Compound; Space group; Functional; Remark; Result
Pd₅TiSb; P4/mmm; PBEsol; -; "conventional cell volume 114.6 Å³; number of formula units Z 1"
RuIr4; R-3m; PBEsol; -; conventional cell volume (hexagonal axes, Z = 3) 208.6 Å³
germanium telluride; P6₃/mmc; r²SCAN+rVV10; -; conventional cell volume (4 atoms) 107.4 Å³
SnZrSrBaO₆; F-43m; PBEsol; -; "conventional cell volume 559.9 Å³; number of formula units Z 4"
GaScO₃; P6₃cm; HSE06; -; "conventional cell volume 325.8 Å³; number of formula units Z 6"
Al₃CuAg₂; Cmmm; r²SCAN+rVV10; -; conventional cell volume (12 atoms) 182.5 Å³
AlZn₂Cu₆; P-3m1; r2SCAN; -; "conventional cell volume 218.5 Å³; number of formula units Z 2; volume per atom 12.14 Å³"
NbBaS₂; P2/c; r2SCAN; -; "conventional cell volume 185.6 Å³; number of atoms in the cell 8; volume per atom 23.20 Å³"
MgSiN2; P3m1; PET-OMAD-S (machine-learned potential); -; conventional cell volume (4 atoms) 43.56 Å³
chalcopyrite CuAlS2; I-42d; r2SCAN; -; "conventional cell volume 293.8 Å³; number of formula units Z 4"
Sc4GeTe4; C2/m; r²SCAN0; -; conventional cell volume (Z = 2) 484.0 Å³
Cu₂GeSeTe₂; Cmc2₁; r2SCAN; -; "conventional cell volume 600.8 Å³; number of atoms in the cell 24; volume per atom 25.03 Å³"
MoCsF₄; P4/mmm; r2SCAN; -; conventional cell volume (6 atoms) 114.1 Å³
SnPb2ZnSeTe3; Pm; rev-vdW-DF2; -; "conventional cell volume 264.6 Å³; number of atoms in the cell 8"
zinc thiogallate; P-42m; PBE+D3(BJ); -; "conventional cell volume 142.5 Å³; number of atoms in the cell 7"
NbW₃S₂Se₆; P3m1; PBE+D3(BJ); -; "conventional cell volume 233.6 Å³; number of atoms in the cell 12; volume per atom 19.47 Å³"
ZnMgF₄; P-42₁m; PBE; -; "conventional cell volume 141.1 Å³; number of formula units Z 2"
SnGa₂ZnIr₂RuGe; Pnn2; r2SCAN; -; conventional cell volume (32 atoms) 503.7 Å³
MnFe2; I4/mmm; r2SCAN; -; "conventional cell volume 73.50 Å³; number of formula units Z 2"
strontium titanate; R3m; LDA; doubtful; conventional cell volume (hexagonal axes, Z = 3) 172.7 Å³
AuCaBa₂; P4/mmm; HSE06; -; conventional cell volume (Z = 1) 173.0 Å³
natrojarosite (NaFe₃S₂O₁₄H₆); -; r2SCAN; -; conventional cell volume (hexagonal axes, Z = 3) 765.2 Å³
WReS4; P-6m2; r²SCAN+D3(BJ); -; "conventional cell volume 107.7 Å³; number of formula units Z 1"
MgHf4N5; I4/m; r2SCAN; -; conventional cell volume (Z = 2) 226.8 Å³
FeO(OH); P-1; r²SCAN+U; -; "conventional cell volume 212.2 Å³; number of atoms in the cell 24"
Al₂Cr₃NbC₂; P3m1; SevenNet-l3i5 (machine-learned potential); -; conventional cell volume (Z = 1) 97.46 Å³
TaSnGaS₅; P3m1; r²SCAN+rVV10; -; conventional cell volume (8 atoms) 164.9 Å³
Li4Rh2HgPb; R3m; MACE-MPA-0 (machine-learned potential); -; "conventional cell volume (hexagonal axes) 391.2 Å³; number of formula units Z 3"
SnZnPt₆; P4/mmm; PBE; -; "conventional cell volume 127.5 Å³; number of atoms in the cell 8"
Al₃InAs₃Sb; Ima2; PBEsol; -; "conventional cell volume 821.0 Å³; number of formula units Z 4; volume per atom 25.66 Å³"
LaN₂; Fm-3m; r²SCAN+SOC; -; "conventional cell volume 198.4 Å³; number of atoms in the cell 12"
lead metastannate; C2/m; r2SCAN; -; conventional cell volume (20 atoms) 311.4 Å³